Computed values

| compound | space group | theory | remark | energy of formation [eV/atom] | observed |
|---|---|---|---|---|---|
| PtGeTe | Pmn2<sub>1</sub>, #31 | GGA-PBEsol | - | -0.46 | - |
| Au<sub>2</sub>HfIn | Fm-3m, #225 | r2SCAN meta-GGA | - | -0.44 | - |
| SrYSnSb<sub>3</sub> | P-3m1, #164 | r2SCAN meta-GGA | - | -0.85 | - |
| Li<sub>2</sub>Mg<sub>5</sub>Ga<sub>4</sub>Te<sub>12</sub> | Pc, #7 | r2SCAN meta-GGA | - | -0.80 | - |
| HgMg<sub>4</sub>STe<sub>4</sub> | R3m, #160 | PET-MAD-S 1.6 (machine-learned potential) | - | -0.98 | - |
| Zr<sub>6</sub>BSi<sub>2</sub> | P-62m, #189 | MACE-MPA-0 (machine-learned potential) | - | -0.64 | - |
| Ta4Nb3V | P4/mmm | PET-OMat-S (machine-learned potential) | - | 0.02 | - |
| HgPSeS2 | P-1 | r2SCAN+rVV10 | - | -0.26 | - |
| MgMn<sub>2</sub>Se<sub>4</sub> | Fd-3m, #227 | r2SCAN meta-GGA | - | -0.92 | - |
| Y<sub>5</sub>NiSe<sub>4</sub> | I4/m, #87 | DFT-LDA | doubtful: it includes the strain energy of another functional's geometry | -1.58 | - |
| AgHg<sub>2</sub>GaSe<sub>4</sub> | I-42m, #121 | GGA-PBEsol | - | -0.31 | - |
| SrAu<sub>10</sub>In<sub>2</sub> | Fmmm, #69 | r2SCAN meta-GGA | - | -0.25 | - |
| LaAgSnTe<sub>3</sub> | P2<sub>1</sub>/m, #11 | r2SCAN+rVV10 | - | -0.88 | - |
| NiPNO<sub>5</sub> | Pmn2<sub>1</sub>, #31 | r2SCAN+U+rVV10 | - | -1.28 | - |
| dicobalt carbide | P-31m, #162 | MS0 | doubtful: it includes the strain energy of another functional's geometry | 0.38 | Co2C (Pnnm): formation enthalpy = 16.7 kJ/mol (298 K) |
| In<sub>6</sub>GaAs<sub>7</sub> | R3m, #160 | GGA-PBEsol | - | -0.20 | - |